Compound & Space group & Method & Mean Bader atomic volume of manganese [Å3] & Mean Bader atomic volume of vanadium [Å3] & Mean Bader atomic volume of oxygen [Å3] \\
\hline
MnV2O6 & C2/m & r2SCAN+U & 9.9 & 7.2 & 15.3 \\